Calculated properties

NaLi2TiF8 in No. 10 | r2SCAN meta-GGA | hole mass (at 4° from a) 7.8 m_e | hole mass (at 4° from the normal to the ab plane) 24 m_e
NaInAs2O7 in No. 15 | r2SCAN meta-GGA | hole mass (at 2° from c) 5.0 m_e | hole mass (at 2° from the normal to the bc plane) 36 m_e
Ga4GeSb2Se in I-42m | r2SCAN+rVV10 | hole mass (in the ab plane) 0.32 m_e | hole mass (along c) 0.39 m_e
Rb2BaUTe4 in P2/m | r2SCAN+rVV10 | hole mass (along b) 0.50 m_e | hole mass (along c) 45 m_e
Mo(S2O5)(SO4) in No. 9 | r2SCAN+U | hole mass (along a) 5.7 m_e | hole mass (along b) 12 m_e | hole mass (normal to the ab plane) 36 m_e
K2CoO2 in No. 14 | r2SCAN+U | hole mass (along c) 27 m_e
KLiPuS3 in Cmcm | r2SCAN meta-GGA | hole mass (along a) 0.85 m_e | hole mass (along c) 1.5 m_e | hole mass (along b) 14 m_e
Cs2Cd3Br8 in No. 12 | r2SCAN+rVV10 | hole mass (along b) 4.0 m_e | hole mass (at 3° from c) 6.6 m_e
Li4SmTm3Te8 in R-3m | r2SCAN+rVV10 | hole mass (in the ab plane) 0.77 m_e | hole mass (along c) 0.38 m_e
SrLa2Se4 in No. 63 | r2SCAN+rVV10 | hole mass (along c) 0.42 m_e | hole mass (along b) 4.0 m_e | hole mass (along a) 5.3 m_e
CaNb10O18 in No. 7 | r2SCAN meta-GGA | hole mass (at 6° from [101]) 1.5 m_e | hole mass (at 11° from [10−1]) 3.6 m_e | hole mass (along b) 3.9 m_e
Nb4VO12 in P1 | r2SCAN+U | hole mass (at 40° from b) 6.5 m_e | hole mass (at 5° from the normal to the ab plane) 38 m_e